Task: estimate the r2SCAN result for ZnAu3Ba2Ge4 in P-4m2.
Answer: Ba 5d projected DOS at the Fermi level (states/eV per Ba atom) 0.36, Au 5d projected DOS at the Fermi level (states/eV per Au atom) 0.13, Zn 3d projected DOS at the Fermi level (states/eV per Zn atom) 0.012, Ge 4s projected DOS at the Fermi level (states/eV per Ge atom) 0.047 and Ge 4p projected DOS at the Fermi level (states/eV per Ge atom) 0.51

Q: What does HSE06 give for KTl2Br4 in P2/m?
A: The calculated smallest direct band-gap energy Eg,dir is 0.84 eV and the calculated fundamental gap including spin–orbit effects is 0.60 eV.

Q: What does r2SCAN+rVV10 give for SrBi2Se4 in R-3m (at 600 K)?
A: The median phonon MFP for thermal transport is 12 nm, the median speed of heat-carrying phonons is 1.5 km s⁻¹ and the median τph (heat carriers) is 7.6 ps.

Task: estimate the vdW-DF3-opt1 result for SrBa2Br6 in P-62m.
Answer: lowest q = 0 optical phonon frequency ν_opt (minus sign if imaginary) 53.10 cm⁻¹

Q: What does r2SCAN with HSE06 band edges give for a P substitutional on N (P_N) in PdCa4N2 in Cmcm?
A: The no. of unpaired electrons for defect charge +1 is 1 and the no. of unpaired electrons for defect charge 0 is 0.00.

Q: What does r2SCAN+rVV10 give for P63/mmc Hf(0001) on Cmcm InVO4(010) (remark: this method failed a lab check: work of separation)?
A: The separation work is 4.21 J m⁻².

Task: estimate the r2SCAN result for the (100) face of Lu2BaO4 in Pnma (top layer a half layer of Ba, then O).
Answer: outward relaxation of surface Ba atoms relative to the slab center -0.07 Å

Q: What does HSE06 give for Y2PdAg in Fm-3m?
A: The lowest q = 0 optical phonon frequency ν_opt (minus sign if imaginary) is 53.01 cm⁻¹.

Q: What does HSE06 give for Mg4SSe2Te in P-4m2?
A: The calculated Eg (direct) is 3.037 eV.

Task: estimate the r2SCAN result for Ca2As2O7 in P21/m.
Answer: magnetic moment 0.00 Bohr magnetons per atom

Q: What does r2SCAN+rVV10 give for Ni2CaSrB2N2 in P4/nmm?
A: The magnetic moment is 0.00 Bohr magnetons per atom.

Q: What does r2SCAN+rVV10 give for C10H20O7 in P-1?
A: The per-atom electron population of the occupied C(2p) states is 2.7, the C 2p-band center vs. VBM (occupied states) is -4.78 eV, the per-atom electron population of the occupied H(1s) states is 0.6, the H 1s-band center vs. VBM (occupied states) is -5.32 eV, the per-atom electron population of the occupied O(2p) states is 4.8 and the O 2p-band center vs. VBM (occupied states) is -3.80 eV.